Calculated properties

crystal, space group, theory, result
beta-WSi2, -, PBEsol, conventional cell volume (9 atoms) 119.9 Å³
Fr2NiCl6, "Fm-3m, No. 225", PET-MAD-S 1.6 (machine-learned potential), conventional cell volume (36 atoms) 1076 Å³; volume per atom 29.88 Å³